Computed values

PaOI (R-3m) by r2SCAN+rVV10 => electron mass (in the ab plane) 3.2 m_e, electron mass (along c) 17 m_e
YBi(PO4)2 (I-4m2), Mg on Y's site by r2SCAN with HSE06 band edges (remark: further charges may be stable) => unpaired electrons (charge 0) 1, unpaired electrons (charge -1) 0.00
ScIBr (P2_1/m, monoclinic) by r2SCAN+rVV10 => exfoliation energy 11.9 meV/Å², exfoliation energy 51 meV/atom, exfoliation energy from a better stacking 14.2 meV/Å²
(1 0 1) Mg2OS surface (Pmmn, orthorhombic), top layer S, then MgO by DFT-r2SCAN => outer atoms move out from slab middle (S) 0.06 Å
single-layer MoSe2/Pt(111) by r2SCAN+rVV10 with HSE06 band edges (remark: this method failed a lab check: a barrier's change between two contacts, against spectra) => electron barrier 1.04 eV, hole barrier 0.763 eV
CaLaGa3S7 (P2_1, monoclinic) by DFT-r2SCAN => calculated non-polar reference's band gap 2.68 eV
Ag3Zn2F7 (I4/mmm, tetragonal) by DFT-r2SCAN => volume 13.2 Å³ per atom
Ca2MoO5 (P2_1/c, monoclinic), no spin by DFT-r2SCAN => calculated least direct gap 2.53 eV
WMoS3Te, sheet, +3.2% biaxial strain in its plane by WC (remark: doubtful) => ionization potential 5.67 eV
Sr2La2MgMnO8 (Pmm2) by r2SCAN+U => largest spin moment within a sphere 2.54 μB
Sr2NF (R3m) by DFT-r2SCAN => mean Bader charge (Sr) 1.44 e, mean Bader charge (N) -1.97 e, mean Bader charge (F) -0.91 e
MnIr5 (P2/m), (10-1) surface, ending in half a plane of Mn over Ir by DFT-r2SCAN => moment within spheres of topmost atoms (Mn) 3.94 μB
zinc aluminum selenide (ZnAl2Se4) (I-4, tetragonal), Se_Al defect, site 2b at 0 0 0.5 by DFT-HSE06 => transition level above valence band (+1/0) 1.13 eV, transition level below conduction band (+1/0) 2.16 eV, transition level above valence band (0/-1) 1.68 eV, transition level below conduction band (0/-1) 1.61 eV, transition level above valence band (-1/-2) 2.77 eV, transition level below conduction band (-1/-2) 0.53 eV
Ba6Sr7 (R-3m, rhombohedral) by DFT-r2SCAN => magnetisation 0.012 T, spin polarisation at Fermi level 8 %
Al7BN8 (Cm, monoclinic), Sn_Al defect, site 4b at 0.34 0.24 0.17 by DD-RSH-CAM => zero phonon line (hole capture at charge 0) 4.42 eV, relaxation energy (hole capture at charge 0) 1.30 eV, mean phonon energy (hole capture at charge 0) 78 meV, lower bound on the Huang Rhys factor (hole capture at charge 0) 16.6, classical barrier to nonradiative capture (hole capture at charge 0) 1.88 eV, emission peak if radiative (hole capture at charge 0) 3.12 eV
NdNiAl (P-62m, hexagonal) by DFT-r2SCAN => volume 19.3 Å³ per atom